With DFT-LDA, we obtain for Cs$_{3}$TaS$_{4}$ (cesium tantalum sulfide) (I$\bar{4}$2m) a cell volume V of 662.0 Å³ and a number of formula units Z of 2.

With PET-OMAD-S (machine-learned potential), we obtain for LiHgN (lithium mercury nitride) (F$\bar{4}$3m) a cell volume V of 158.3 Å³, a number of atoms in the cell of 12 and a volume per atom of 13.19 Å³.